Calculated properties

Crystal  Symmetry  Theory  Result
rock salt vanadium mononitride  -  DFT-PBEsol  cell volume 67.71 Å³; number of formula units Z 4
LuMgZn2  Fm-3m, cubic  DFT (r2SCAN)  cell volume 298.1 Å³; number of atoms in the cell 16
STO  R3m, rhombohedral  AM05  cell volume (hexagonal axes, Z = 3) 178.8 Å³
Ge5OSe4  P-3, trigonal  DFT (r2SCAN)  cell volume (60 atoms) 1417 Å³; volume per atom 23.61 Å³
CsZnBrCl2  Pnma, orthorhombic  r²SCAN+rVV10  cell volume 626.6 Å³; number of atoms in the cell 20; volume per atom 31.33 Å³
orthorhombic beryllium silicon nitride  -  rVV10  cell volume (Z = 4) 137.1 Å³
Re3MoO12  P4/mmm, tetragonal  DFT-PBE  cell volume (Z = 1) 215.5 Å³
cubic perovskite lanthanum scandate  -  SevenNet-0 (machine-learned potential)  cell volume (Z = 1) 67.77 Å³; volume per atom 13.55 Å³